Simulation summary

Formula & Symmetry & Method & Remark & net magnetization [μB per atom] \\
\hline
BaZn₂Ga₂N₄ & P4₂/m & DFT (r2SCAN) & - & 0.0 \\
MnFeH₄ & P1 & DFT (r2SCAN) & - & 0.1 \\
Sr₂MgIn & Cmcm & DFT (r2SCAN) & - & 0.1 \\
TiTaO₄ & F222 & r2SCAN+U & the magnetic order is undecided & 0.2 \\